Calculated properties

* matlockite-type SrClF in P4/nmm: DFT (r2SCAN) lattice contribution to the thermal conductivity at 300 K (directional average, single isotope per element, r2SCAN + BTE) 3.28 W/m-K, four-phonon contribution to the total scattering rate of heat-carrying phonons at 300 K (BTE, r2SCAN) 10 %
* tetragonal SrAu2O4 in I41/a: DFT (r2SCAN) lattice contribution to the thermal conductivity at 300 K (directional average, single isotope per element, r2SCAN + BTE) 14.72 W/m-K, four-phonon contribution to the total scattering rate of heat-carrying phonons at 300 K (BTE, r2SCAN) 5 %
* monoclinic SrTaF7 in P21/m: DFT (r2SCAN) lattice contribution to the thermal conductivity at 300 K (directional average, single isotope per element, r2SCAN + BTE) 1.13 W/m-K, four-phonon contribution to the total scattering rate of heat-carrying phonons at 300 K (BTE, r2SCAN) 21 %